{"formula": "Ba2NiFe10Sn2O22", "sg": "P-3m1", "xc": "r2SCAN+U", "elastic constant C11 [GPa]": 287, "elastic constant C12 [GPa]": 118, "elastic constant C13 [GPa]": 87.6, "elastic constant C33 [GPa]": 197, "elastic constant C44 [GPa]": 53.7, "elastic constant C14 [GPa]": -3.3}
{"formula": "Al7Sb5As2", "sg": "R3m", "case": "at 4.5 GPa", "xc": "HSE06", "computed min. direct gap [eV]": 1.292}